Computed values

r2SCAN meta-GGA run on niggliite (PtSn) finished: highest phonon frequency = 201 cm-1, mean phonon frequency = 116 cm-1, Debye temperature of the mean phonon frequency = 223 K, widest phonon gap = 0 cm-1, zero point energy = 21.6 meV/atom, isochoric specific heat at 298 K = 0.154 J/(g K)
r2SCAN meta-GGA run on Ag3PO4 in C2/c finished: highest phonon frequency = 1027 cm-1, highest longitudinal phonon frequency at gamma = 1027 cm-1, mean phonon frequency = 346 cm-1, Debye temperature of the mean phonon frequency = 664 K, widest phonon gap = 329 cm-1, zero point energy = 64.4 meV/atom
r2SCAN meta-GGA run on CaNb2O6 in C2/m finished: highest phonon frequency = 898 cm-1, highest longitudinal phonon frequency at gamma = 898 cm-1, mean phonon frequency = 371 cm-1, Debye temperature of the mean phonon frequency = 712 K, widest phonon gap = 0 cm-1, zero point energy = 69.0 meV/atom
r²SCAN+rVV10 run on Cs2Mn3Se4 in Ibam finished: highest phonon frequency = 258 cm-1, highest longitudinal phonon frequency at gamma = 258 cm-1, mean phonon frequency = 128 cm-1, Debye temperature of the mean phonon frequency = 245 K, widest phonon gap = 0 cm-1, zero point energy = 23.8 meV/atom
r2SCAN meta-GGA run on Mn2SiSe4 olivine finished: highest phonon frequency = 455 cm-1, highest longitudinal phonon frequency at gamma = 454 cm-1, mean phonon frequency = 169 cm-1, Debye temperature of the mean phonon frequency = 325 K, widest phonon gap = 148 cm-1, zero point energy = 31.5 meV/atom
r2SCAN meta-GGA run on MgSe2O5 in Pbcn finished: highest phonon frequency = 911 cm-1, highest longitudinal phonon frequency at gamma = 911 cm-1, mean phonon frequency = 370 cm-1, Debye temperature of the mean phonon frequency = 710 K, widest phonon gap = 116 cm-1, zero point energy = 68.8 meV/atom
r2SCAN meta-GGA run on K2H7P3O9 in P-1 finished: highest phonon frequency = 3080 cm-1, highest longitudinal phonon frequency at gamma = 3080 cm-1, mean phonon frequency = 798 cm-1, Debye temperature of the mean phonon frequency = 1530 K, widest phonon gap = 1111 cm-1, zero point energy = 148.3 meV/atom
r2SCAN meta-GGA run on Sc2InSe4 in Cmcm finished: highest phonon frequency = 284 cm-1, mean phonon frequency = 138 cm-1, Debye temperature of the mean phonon frequency = 264 K, widest phonon gap = 0 cm-1, zero point energy = 25.6 meV/atom, isochoric specific heat at 298 K = 0.321 J/(g K)
r2SCAN meta-GGA run on Bi2RuO5 in P21/c (remark: has imaginary modes; may be too low, without LO-TO splitting) finished: highest phonon frequency = 698 cm-1
r2SCAN meta-GGA run on Bi2CdGeO6 in Pbcn finished: highest phonon frequency = 780 cm-1, highest longitudinal phonon frequency at gamma = 780 cm-1
r2SCAN meta-GGA run on Sc3S2 in R-3m finished: highest phonon frequency = 339 cm-1, mean phonon frequency = 223 cm-1, Debye temperature of the mean phonon frequency = 427 K, widest phonon gap = 65 cm-1, zero point energy = 41.4 meV/atom, isochoric specific heat at 298 K = 0.564 J/(g K)
r²SCAN+rVV10 run on C10H6Cl6N2Zn in P-4b2 finished: highest phonon frequency = 3205 cm-1, mean phonon frequency = 852 cm-1, Debye temperature of the mean phonon frequency = 1634 K, widest phonon gap = 1599 cm-1, zero point energy = 158.4 meV/atom, isochoric specific heat at 298 K = 0.730 J/(g K)
r2SCAN meta-GGA run on RaF2 in Fm-3m finished: highest phonon frequency = 313 cm-1, highest longitudinal phonon frequency at gamma = 313 cm-1, mean phonon frequency = 164 cm-1, Debye temperature of the mean phonon frequency = 315 K, widest phonon gap = 48 cm-1, zero point energy = 30.5 meV/atom
r²SCAN+U run on MnInMoF6 in P-31c finished: highest phonon frequency = 498 cm-1, highest longitudinal phonon frequency at gamma = 496 cm-1, mean phonon frequency = 227 cm-1, Debye temperature of the mean phonon frequency = 436 K, widest phonon gap = 24 cm-1, zero point energy = 42.2 meV/atom
r²SCAN+U+rVV10 run on In2CrF5 in P-1 finished: highest phonon frequency = 576 cm-1, highest longitudinal phonon frequency at gamma = 575 cm-1, mean phonon frequency = 228 cm-1, Debye temperature of the mean phonon frequency = 437 K, widest phonon gap = 8 cm-1, zero point energy = 42.4 meV/atom
r2SCAN meta-GGA run on Cu3Nb(PO4)4 in Pm (remark: has imaginary modes; may be too low, without LO-TO splitting) finished: highest phonon frequency = 1233 cm-1
r²SCAN+U run on Ca2AlCrO5 in Ima2 finished: highest phonon frequency = 896 cm-1, highest longitudinal phonon frequency at gamma = 888 cm-1, mean phonon frequency = 383 cm-1, Debye temperature of the mean phonon frequency = 735 K, widest phonon gap = 0 cm-1, zero point energy = 71.3 meV/atom
r2SCAN meta-GGA run on Y3InC in Pm-3m (remark: may be too low, without LO-TO splitting) finished: highest phonon frequency = 511 cm-1
r²SCAN+rVV10 run on AgAuGa2Se4 in I-4 (remark: has imaginary modes; may be too low, without LO-TO splitting) finished: highest phonon frequency = 256 cm-1
r²SCAN+rVV10 run on HgCdSe2 in R3m (remark: may be too low, without LO-TO splitting) finished: highest phonon frequency = 194 cm-1
r²SCAN+U run on gamma-MnO2 in C2/m finished: highest phonon frequency = 810 cm-1, mean phonon frequency = 447 cm-1, Debye temperature of the mean phonon frequency = 858 K, widest phonon gap = 25 cm-1, zero point energy = 83.2 meV/atom, isochoric specific heat at 298 K = 0.586 J/(g K)
r²SCAN+U run on CuCoPdO4 in Imma finished: highest phonon frequency = 640 cm-1, highest longitudinal phonon frequency at gamma = 629 cm-1, mean phonon frequency = 388 cm-1, Debye temperature of the mean phonon frequency = 745 K, widest phonon gap = 12 cm-1, zero point energy = 72.2 meV/atom
r²SCAN+U run on NiGa2CrO6 in C2/c (remark: may be too low, without LO-TO splitting) finished: highest phonon frequency = 752 cm-1
r2SCAN meta-GGA run on Dy2Pd2Cd in P4/mbm finished: highest phonon frequency = 159 cm-1, mean phonon frequency = 92 cm-1, Debye temperature of the mean phonon frequency = 176 K, widest phonon gap = 20 cm-1, zero point energy = 17.1 meV/atom, isochoric specific heat at 298 K = 0.188 J/(g K)
r²SCAN+rVV10 run on BiInS3 in Pnma finished: highest phonon frequency = 326 cm-1, mean phonon frequency = 176 cm-1, Debye temperature of the mean phonon frequency = 337 K, widest phonon gap = 0 cm-1, zero point energy = 32.7 meV/atom, isochoric specific heat at 298 K = 0.276 J/(g K)
r²SCAN+rVV10 run on Ag2CdSnSe3S in Cm (remark: may be too low, without LO-TO splitting) finished: highest phonon frequency = 329 cm-1
r2SCAN meta-GGA run on ZrFeP in Pnma finished: highest phonon frequency = 389 cm-1, mean phonon frequency = 229 cm-1, Debye temperature of the mean phonon frequency = 440 K, widest phonon gap = 59 cm-1, zero point energy = 42.6 meV/atom, isochoric specific heat at 298 K = 0.376 J/(g K)
r2SCAN meta-GGA run on copper metaborate CuB2O4 finished: highest phonon frequency = 1205 cm-1, mean phonon frequency = 625 cm-1, Debye temperature of the mean phonon frequency = 1199 K, widest phonon gap = 10 cm-1, zero point energy = 116.3 meV/atom, isochoric specific heat at 298 K = 0.613 J/(g K)
r2SCAN meta-GGA run on L10 FePd finished: highest phonon frequency = 259 cm-1, mean phonon frequency = 163 cm-1, Debye temperature of the mean phonon frequency = 313 K, widest phonon gap = 0 cm-1, zero point energy = 30.4 meV/atom, isochoric specific heat at 298 K = 0.291 J/(g K)
r²SCAN+rVV10 run on AcPaS4 in P4/mmm finished: highest phonon frequency = 328 cm-1, mean phonon frequency = 179 cm-1, Debye temperature of the mean phonon frequency = 343 K, widest phonon gap = 0 cm-1, zero point energy = 33.3 meV/atom, isochoric specific heat at 298 K = 0.237 J/(g K)
r²SCAN+U run on Na3VF6 in P21/c finished: highest phonon frequency = 605 cm-1, highest longitudinal phonon frequency at gamma = 605 cm-1, mean phonon frequency = 253 cm-1, Debye temperature of the mean phonon frequency = 486 K, widest phonon gap = 47 cm-1, zero point energy = 47.1 meV/atom
r²SCAN+U run on CoSO4 in Cmcm finished: highest phonon frequency = 1244 cm-1, highest longitudinal phonon frequency at gamma = 1243 cm-1, mean phonon frequency = 497 cm-1, Debye temperature of the mean phonon frequency = 954 K, widest phonon gap = 253 cm-1, zero point energy = 92.5 meV/atom